DFT results

At the r2SCAN level, the (010) facet of Rb$_2$SiAs$_2$ (Ibam, No. 72) shows a VBM depth below vacuum of 2.30 eV.
According to PBEsol, GaPdO$_2$ (R$\bar{3}$m, No. 166) has a softest optical mode frequency at q = 0 (negative if unstable) of 137.6 cm^-1, a ρ$_{ph}$(300 K) in the ab plane of 3.106 μΩ cm, a c-axis electron-phonon resistivity at room temperature of 64.61 μΩ cm, a λ$_{ep}$ of 0.067 and an electron MFP at room temperature of 54.66 nm.